{"formula": "cubic Cl6 Cr1 Na1 Rb2", "sg": "Fm-3m, #225", "xc": "r²SCAN+U+rVV10", "mean-field ordering temperature [K]": 2.9, "paramagnetic Curie–Weiss temperature [K]": -8.7, "magnon energy bandwidth [meV]": 0.99, "speed of the fastest magnons [km s⁻¹]": 0.76}
{"formula": "ytterbium on top of diamond(001)", "xc": "r²SCAN with HSE06 band edges", "remark": "this method failed its lab check", "electron barrier height [eV]": 4.43, "hole barrier height [eV]": 0.86}
{"formula": "Cu2O", "sg": "Pn-3m", "case": "N on O's site next to Zn on Cu's site", "xc": "r2SCAN", "lowest total energy found for defects 3.52 Å apart minus that of the nearest pair in the 0 charge state [eV]": -0.08}
{"formula": "triclinic Ca3 Fe12 O48 Ti16 Zn1", "sg": "P1, #1", "xc": "r²SCAN+U", "volume [Å³ per atom]": 10}
{"formula": "orthorhombic Al4 Ni1 Rh1 Y2", "sg": "Amm2, #38", "xc": "r2SCAN", "n(Y 4d) per atom summed over filled states": 2.1, "Y 4d-band center vs. EF (occupied states) [eV]": -2.28, "n(Ni 3d) per atom summed over filled states": 8.9, "Ni 3d-band center vs. EF (occupied states) [eV]": -2.09, "n(Rh 4d) per atom summed over filled states": 8.5, "Rh 4d-band center vs. EF (occupied states) [eV]": -2.93}
{"formula": "triclinic Li4 Mn2 O16 Ti3 V3", "sg": "P1, #1", "xc": "HSE06, on the structure from r²SCAN+U, of the electrons alone, at long wavelengths", "birefringence": 0.257, "refractive index": 2.133}
{"formula": "tetragonal Br2 Ga1 Na1", "sg": "P4/mmm, #123", "xc": "r²SCAN+rVV10", "in-plane electron effective mass m*ab [m₀]": 0.22, "conduction-band effective mass along c [m₀]": 0.89}
{"formula": "tetragonal Co1 Si1 Sm1", "sg": "P4/nmm, #129", "xc": "r2SCAN", "remark": "The state that began with all its spins parallel has moments of quite other sizes, and lies 13 meV per spin above this order in r2SCAN, which is far less than in the model. So its spins don't follow the model, and none of these values can be relied on", "site-averaged Co spin moment (incl. induced contributions) [μ_B]": 0.58}
{"formula": "triclinic As2 Cu1 Mg4 O10", "sg": "P-1, #2", "xc": "Boltzmann equation in r²SCAN+U", "wave-like tunneling fraction of the lattice thermal conductivity at 300 K from the Boltzmann transport equation with r2SCAN+U [%]": 6.87, "average frequency-normalised phonon broadening at 300 K at the r2SCAN+U level [%]": 1.9}
{"formula": "rhombohedral B1 Ga1 P2", "sg": "R3m, #160", "xc": "OFR2", "remark": "doubtful: it includes the strain energy of another functional's geometry", "formation energy per atom [eV atom⁻¹]": -0.2}
{"formula": "trigonal Au1 Cl8 Cu2 Rb3", "sg": "P-3m1, #164", "xc": "r²SCAN+rVV10", "calculated VBM–CBM gap [eV]": 0.0}
{"formula": "orthorhombic In1 Nb12 Pt3", "sg": "Pmmm, #47", "xc": "r2SCAN", "interband ε2 at 0.5 eV": 110, "interband ε2 at 0.75 eV": 84, "interband ε2 at 1 eV": 71, "interband ε2 at 1.25 eV": 56, "interband ε2 at 1.5 eV": 44, "interband ε2 at 2 eV": 32}
{"formula": "monoclinic Ge2 Pt3 Si2", "sg": "C2/m, #12", "xc": "r2SCAN", "elastic stiffness constant C44 [GPa]": 71.4, "elastic stiffness constant C55 [GPa]": 61.9, "elastic stiffness constant C66 [GPa]": 87.7, "elastic stiffness constant C15 [GPa]": -20.3, "elastic stiffness constant C25 [GPa]": 2.3, "elastic stiffness constant C35 [GPa]": 0.9}
{"formula": "C10H4Cl4N2O2", "sg": "C2/c", "xc": "r²SCAN+rVV10", "electron effective mass along b [m₀]": 2.4, "effective electron mass at 6° to the a* axis [m₀]": 8.4, "effective mass mn* for electrons 6° away from the c axis [m₀]": 12}
{"formula": "largely disordered IrTi in contact with amorphous alumina, with 7 interfacial O atoms per nm²", "xc": "r2SCAN", "remark": "a learned potential made the glass", "Φm of the separated electrode [eV]": 4.637}
{"formula": "monoclinic Br4 Cl2 In2 U1", "sg": "C2/m, #12", "xc": "r²SCAN+U", "volume [Å³ per atom]": 36}
{"formula": "SrCa4S5", "sg": "C2/m", "xc": "MACE-MPA-0 (machine-learned potential)", "formation energy per atom [eV atom⁻¹]": -2.2}
{"formula": "orthorhombic Al1 V7", "sg": "Cmmm, #65", "xc": "HSE06", "electronic density of states near the Fermi level (within about 0.2 eV) [states/eV per atom]": 0.664}
{"formula": "monoclinic C3 Ho2 Mo2", "sg": "C2/m, #12", "xc": "r²SCAN+SOC", "remark": "The undoped crystal's own electrons and holes change the coefficient by 10 μV/K or more up to 10²¹ per cm³ at 300 K, up to 10²¹ at 600 K and up to 10²¹ at 900 K, and the second set's often at heavier doping and lower temperature too. Those values, of which some even have their sign reversed, hang on the overlap, and on giving electrons and holes the same relaxation time. r2SCAN can close a real gap", "thermopower of the undoped material at 300 K assuming DOS-proportional scattering [μV/K]": 0, "thermopower of the undoped material at 600 K assuming DOS-proportional scattering [μV/K]": -1, "thermopower of the undoped material at 900 K assuming DOS-proportional scattering [μV/K]": 0}
{"formula": "MgBe2Se2S", "sg": "Cc", "xc": "PBEsol", "formation energy per atom [eV atom⁻¹]": -1.0}
{"formula": "tetragonal Hf4 Pd1 Pt1", "sg": "P4/mmm, #123", "xc": "PET-MAD-S 1.6 (machine-learned potential)", "formation energy per atom [eV atom⁻¹]": -0.6}
{"formula": "monoclinic Cu5 La4 Pt2", "sg": "P2/m, #10", "xc": "r2SCAN", "n(Cu 3d) per atom summed over filled states": 9.7, "Cu 3d-band center vs. EF (occupied states) [eV]": -3.10}
{"formula": "monoclinic Na1 O3 Ru1", "sg": "P2_1/m, #11", "xc": "PBEsol", "remark": "without LO-TO splitting", "highest optical phonon frequency at Γ [cm⁻¹]": 853}
{"formula": "hexagonal Al1 Ni1 S7 Sc3", "sg": "P6_3, #173", "xc": "r2SCAN", "rigidity modulus [GPa]": 38, "Young's modulus E [GPa]": 99}
{"formula": "Mo10Re3Al", "sg": "P4/mmm", "xc": "r2SCAN", "incompressibility [GPa]": 277}
{"formula": "rhombohedral Al6 Ge1", "sg": "R-3m, #166", "xc": "r2SCAN", "formation energy per atom [eV atom⁻¹]": 0.1}
{"formula": "ludwigite Ni5SnO4(BO3)2", "xc": "r²SCAN+U", "paramagnetic Curie–Weiss temperature [K]": -36}
{"formula": "tetragonal Al3 Ga2 Ta2 Zn1", "sg": "P-4m2, #115", "xc": "r2SCAN", "calculated density [g/cm3]": 8.71, "energy above the convex hull of competing phases [meV atom⁻¹]": 58, "cohesive energy per atom [eV atom⁻¹]": 4.49, "D(EF) [per eV per atom]": 0.23}
{"formula": "monoclinic Br3 Mg1 P1 Zn2", "sg": "Pm, #6", "xc": "evGW@r²SCAN", "calculated VBM–CBM gap [eV]": 4.0}
{"formula": "monoclinic O6 Ru1 Sb1 Sr2", "sg": "P2_1/c, #14", "xc": "r2SCAN", "volume [Å³ per atom]": 13}
{"formula": "KZr(HPO4)(PO4)", "sg": "P2/c", "xc": "r2SCAN", "formation energy per atom [eV atom⁻¹]": -2.7}
{"formula": "tetragonal Mn11 Pd21", "sg": "P4/mmm, #123", "xc": "r2SCAN", "remark": "without LO-TO splitting", "highest optical phonon frequency at Γ [cm⁻¹]": 236}